Computed values

compound, space group, method, remark, magnetic moment [μB per formula unit]
NdMg₂La, "Fm3̄m, #225", LDA, not the ground state, 3.98